Q: What does r2SCAN+U give for triclinic AlTi₂VO₆ (#1)?
A: The stiffness coefficient c24 is -13.6 GPa, the stiffness coefficient c25 is -18.7 GPa, the stiffness coefficient c26 is -2.3 GPa, the stiffness coefficient c34 is 3.5 GPa, the stiffness coefficient c35 is -4.5 GPa and the stiffness coefficient c36 is -0.8 GPa.

Q: What does r2SCAN with HSE06 band edges give for a Cu-on-As antisite defect in sinnerite (Cu₆As₄S₉) (1a site (0.26, 0.75, 1.0), most favorable growth conditions for the defect) (remark: further charges may be stable)?
A: The formation energy (charge 0, Fermi level at VBM) is 1.11 eV, the formation energy (charge -1, Fermi level at VBM) is 1.13 eV, the formation energy (charge -2, Fermi level at VBM) is 1.43 eV and the formation energy (charge -4, Fermi level at VBM) is 3.72 eV.

Task: estimate the BEEF-vdW result for cubic Nb₆FePd (#200).
Answer: Poisson's ratio (Voigt–Reuss–Hill average) 0.319, polycrystalline longitudinal sound velocity 5.754 km s⁻¹, transverse wave speed c_T in a polycrystalline solid 2.967 km s⁻¹ and Debye temperature from elastic wave velocities 384.7 K

Q: What does r²SCAN give for orthorhombic BaMgTe₂O₇ (#40)?
A: The highest linear electro-optical (Pockels) coefficient is 1.72 pm/V, the largest product of the cubed refractive index and the Pockels coefficient is 13.4 pm/V and the maximum n³r/ε with ε along the applied field is 0.82 pm/V.

Task: estimate the GGA-PBEsol result for tetragonal Mg₃Cu₄Sn (#139) (lattice fixed to that of Mg₃Cu₄Al).
Answer: calculated energy band gap 0.00 eV

Q: What does r²SCAN give for orthorhombic ordered Sr₀.₅Ca₀.₅Au₂ (#71)?
A: The worst-axis resistivity scaling figure of merit ρ_0 × λ is 26.6 ×10⁻¹⁶ Ω m².

Task: estimate the r2SCAN+U+rVV10 result for triclinic TlWH₂Cl₈ (#2).
Answer: spin splitting between the valence band edges 0.97 eV and energy of the other spin channel's band edge above the conduction band minimum 0.56 eV

Q: What does r2SCAN+rVV10 give for orthorhombic Sr₂SnS₄ (#62)?
A: The stiffness coefficient c11 is 41.1 GPa, the stiffness coefficient c12 is 31.8 GPa, the stiffness coefficient c13 is 28.2 GPa, the stiffness coefficient c22 is 55.9 GPa, the stiffness coefficient c23 is 32.1 GPa and the stiffness coefficient c33 is 71.1 GPa.

Task: estimate the N12 result for Cd3Hg3Se5Te (P3m1).
Answer: lowest zone-centre optic mode frequency (negative when imaginary) 18.94 cm-1

Task: estimate the r2SCAN with HSE06 band edges result for YSb on β-Ga2O3(001) (remark: this method failed its lab check).
Answer: Schottky barrier to the conduction band 0.04 eV and Schottky barrier to the valence band 4.15 eV

Q: What does r2SCAN+U give for marokite (CaMn₂O₄)?
A: The density is 4.64 g/cc and the formation energy ΔE_cp relative to the most competing phases is -47 meV atom⁻¹.
In experiments on it, the density is 4.64 g/cm³ (marokite, measured specific gravity).

Q: What does GGA-PBEsol give for Cd3Zn2Te4Se (Cm) (at 1.5 GPa)?
A: The hole effective mass (harmonic mean over directions) is 0.159 mₑ.